First-principles data

Calculations on Pb3Zn2Te5 (I-4m2) with HSE06 yield a unit-cell volume (20 atoms) of 784.5 Å³.
Calculations on aluminum indium gold oxide (AlIn2AuO6) (P-1) with r²SCAN0+SOC yield a unit-cell volume (10 atoms) of 109.8 Å³.
With r2SCAN, we obtain for calcium zirconium cobalt silicide (CaZrCoSi) (P4/nmm) a unit-cell volume (16 atoms) of 351.5 Å³.
With PBEsol, we obtain for CuFeV2O7 (C2) a unit-cell volume of 257.3 Å³, a number of atoms in the cell of 22 and a volume per atom of 11.69 Å³.